DFT results

DFT (r2SCAN) gives Mg3PtIn (Pmmn) a volume of the unit cell (10 atoms) of 204.1 Å³.